First-principles data

Compound	Symmetry	Case	Method	Remark	Result	experiment
Ta4CN3	Pmm2	-	mBEEF	-	volume 10.7 Å³ per atom	-
CsLiCu2Cl4	I222	-	r2SCAN+rVV10 shifted to the HSE06 gap	-	refractive index at long wavelengths 1.71; electronic permittivity 2.92; refractive index at 589 nm 1.74; birefringence at long wavelengths 0.018; birefringence at 589 nm 0.027; Abbe number 33	-
SrYIO6	P-31c	-	r2SCAN meta-GGA	-	mean Bader charge (Sr) 1.71 e; mean Bader charge (Y) 2.27 e; mean Bader charge (I) 3.66 e; mean Bader charge (O) -1.27 e	-
Fr2KAmF6	Fm-3m	-	r2SCAN meta-GGA	-	site moments (Am) 5.37 μB	-
In2TeSe2	C2/m	-	HSE06 hybrid DFT	-	calculated least direct gap 0.92 eV; calculated band gap with spin-orbit coupling 0.90 eV; calculated least direct gap with spin-orbit coupling 0.90 eV	-
Ba2Sr2Bi2O	I4/mmm	-	vdW-DF3-opt1	doubtful: the cell and its end members may not have kept one structure	energy of mixing from Ba4Bi2O and Sr4Bi2O in the I4/mmm structure 91.31 meV/atom	-
Z-phase CrNbN	-	(110) surface plane, CrNbN-terminated, with CrNbN beneath	r2SCAN meta-GGA	-	moment within spheres of topmost atoms (Cr) 2.22 μB	-
Ni3Ge on Si(111)	-	-	r2SCAN meta-GGA	-	interface energy -0.28 J/m²	-
Lu6UO12	R-3	at 300 K	r2SCAN meta-GGA	-	median free path (heat carriers) 81 nm; median speed (heat carriers) 2.6 km/s; median lifetime (heat carriers) 26 ps	-
LaY2P3	P-3m1	-	r2SCAN meta-GGA	-	interband onset 0.55 eV; sunlight absorbed by an opaque piece 64 %; daylight through a 10 nm film 43 %; width of hyperbolic range 0.00 eV; mean interband ε2 from 800 to 2500 nm 7.9	-
Sc6Co5Ga	Immm	-	r2SCAN + SOC	-	spin magnetisation 0.17 T	-
AgZn2GaO4	I-42m	Tb on Ag's site, in equilibrium with the phases into which the crystal would decompose	r2SCAN with HSE06 band edges	further charges may be stable	formation energy with Fermi level at valence band top (charge +2) -0.66 eV; formation energy with Fermi level at valence band top (charge +1) 0.87 eV; formation energy with Fermi level at valence band top (charge 0) 2.49 eV	-
Ca2GaAl3	R-3m	-	r2SCAN meta-GGA	-	permittivity at 633 nm (ε1) -7.5; permittivity at 633 nm (ε2) 14	-
InAl3P2As2	Amm2	+2.4% uniaxial strain along [100]	r2SCAN meta-GGA	-	energy relative to the unstrained cell 4.559 meV/atom; uniaxial stress, positive in tension 2.643 GPa	-
LaY2Mg3	P4/mmm	-	r2SCAN meta-GGA	-	site moments (La) -0.09 μB; site moments (Y) 0.05 μB	-
PtTeO4	I-4	-	PBEsol on HSE06 bands + SOC	-	electron mobility at 300 K (mean over directions) 62.27 cm²/(V s); electron mobility at 300 K (in the basal plane) 74.36 cm²/(V s); electron mobility at 300 K (along c) 38.11 cm²/(V s)	-
BaErCuSe3	Cmcm	-	r2SCAN+rVV10	4f levels left out	energy above hull 0.0 meV/atom; density 6.69 g/cm³	-
EuMo6S8	P-1	(001) surface, ending in S over Mo	r2SCAN meta-GGA	-	work function 5.46 eV	-
Cs2MgCdAs2	P-4m2	-	PET-OMAD-S (machine-learned potential)	-	shear modulus (Hill average) 15.30 GPa; Young's modulus (Hill average) 37.59 GPa; elastic constant C11 56.66 GPa; elastic constant C12 4.37 GPa; elastic constant C13 14.81 GPa; elastic constant C33 30.50 GPa	-
ScRh2NiC	P4/mmm	-	r2SCAN meta-GGA	-	energy of formation -0.45 eV per atom	-
MgBeSn2As4	I-4	holes	HSE06 + SOC	-	highest power factor over relaxation time (300 K) 7.5 ×10¹⁰ W/(m K² s); highest power factor over relaxation time (600 K) 28 ×10¹⁰ W/(m K² s); highest power factor over relaxation time (900 K) 56 ×10¹⁰ W/(m K² s)	-
Ag2GaAlO4	P-3m1	neutral Ag vacancy, Ag-rich	r2SCAN meta-GGA	-	unrelaxed formation energy 1.80 eV	-
Ca2TaN3	Cmce	-	r2SCAN meta-GGA	-	electron mass (along a) 0.29 m_e; electron mass (along c) 0.58 m_e; electron mass (along b) 1.3 m_e	-
AgCu2NbSe4	P-42m	electrons	r2SCAN + SOC	-	highest power factor over relaxation time (300 K) 10 ×10¹⁰ W/(m K² s); highest power factor over relaxation time (600 K) 23 ×10¹⁰ W/(m K² s); highest power factor over relaxation time (900 K) 31 ×10¹⁰ W/(m K² s)	-
Tc3Fe13	Amm2	(120) surface	r2SCAN meta-GGA	-	surface energy 2.67 J/m²	-
SrBeGe2O6	C2/c	-	r2SCAN meta-GGA	-	hole mass (at 14° from the normal to the bc plane) 3.6 m_e; hole mass (along b) 6.7 m_e; hole mass (at 14° from c) 7.7 m_e	-
Cd3HgZn4S8	R3m	-	Stillinger-Weber (force field)	-	elastic constant C44 28.75 GPa; Poisson's ratio (Hill average) 0.309; longitudinal speed of sound in a polycrystal 5.082 km/s; transverse speed of sound in a polycrystal 2.671 km/s; elastic Debye temperature 316.4 K	-
Ca2GeO4	Pnma	-	r2SCAN meta-GGA	-	lattice thermal conductivity in its best direction at 300 K by the Boltzmann equation in r2SCAN 8.07 W/(m K)	-
La7VO7Se5	Cmcm	-	r2SCAN meta-GGA	-	nearest neighbours (V–O) 1.96 Å; nearest neighbours (La–O) 2.32 Å; nearest neighbours (V–Se) 2.71 Å; nearest neighbours (La–Se) 3.08 Å	-
CsCl-type TlBr	-	-	BEEF-vdW	-	lattice constant a 4.114 Å	a = 3.97 Å (CsCl type, 298 K)
1L-SnS contacted by IrTe2	-	-	r2SCAN+rVV10	-	unrelaxed work of separation 0.408 J/m²; spacing 3.155 Å; work function of the contact 5.140 eV	-
La4Ir2Br	R-3m	-	r2SCAN+rVV10	-	barrier to sliding 6.09 meV/Å²; barrier to sliding, at the harder gap if there are two 6.09 meV/Å²	-